First-principles data

r2SCAN with HSE06 band edges run on AlGaO4Zn (No. 74), Si dopant on an Al site (Si(Al)), in the growth that favours it most finished: energy of defect formation with the Fermi level at the gap centre = -0.26 eV
r2SCAN with HSE06 band edges run on InO12P2STa (No. 9), Cl dopant on an O site (Cl(O)), site 4a at 0.44 0.45 0.36, in the growth that favours it most finished: energy of defect formation with the Fermi level at the gap centre = 1.32 eV
r2SCAN with HSE06 band edges run on CdGaPS (No. 160), Ga-on-Cd antisite defect (Ga(Cd)), in the growth that favours it most finished: energy of defect formation with the Fermi level at the gap centre = -0.15 eV
r2SCAN with HSE06 band edges run on MgNa6S4 (No. 186), Ca dopant on a Na site (Ca(Na)), site 6c at 0.47 0.53 0.33, in the growth that favours it most finished: energy of defect formation with the Fermi level at the gap centre = -0.44 eV
r2SCAN with HSE06 band edges run on α-B3LaO6, Mg dopant on a La site (Mg(La)), in the growth that favours it most (remark: further charges may be stable) finished: energy of defect formation with the Fermi level at the gap centre = 1.04 eV
r2SCAN with HSE06 band edges run on AgCuCdSiSe4 (I-4), Pm on Cd's site, in the growth that favours it most finished: energy of defect formation with the Fermi level at the gap centre = 1.23 eV
r2SCAN+rVV10 with HSE06 band edges run on rhombohedral Bi2Se3 (No. 166), interstitial Bi (Bi(i)), in the growth that favours it most (remark: further charges may be stable) finished: energy of defect formation with the Fermi level at the gap centre = 0.46 eV
r2SCAN with HSE06 band edges run on F6PtZn (No. 148), S dopant on a F site (S(F)), in the growth that favours it most finished: energy of defect formation with the Fermi level at the gap centre = 3.20 eV
r2SCAN with HSE06 band edges run on YBiO3 (Pnma), Pb on Bi's site, in the growth that favours it most finished: energy of defect formation with the Fermi level at the gap centre = -0.33 eV
r2SCAN+rVV10 with HSE06 band edges run on 2H-MoS2, Cl dopant on a S site (Cl(S)), in the growth that favours it most finished: energy of defect formation with the Fermi level at the gap centre = 1.24 eV
r2SCAN with HSE06 band edges run on Hf3SiO8 (I-42m), O vacancy, site 8i at 0.2 0.2 0.42, in the growth that favours it most finished: energy of defect formation with the Fermi level at the gap centre = 0.06 eV
r2SCAN+rVV10 with HSE06 band edges run on As2BaGe2 (No. 105), P dopant on an As site (P(As)), in the growth that favours it most finished: energy of defect formation with the Fermi level at the gap centre = 0.06 eV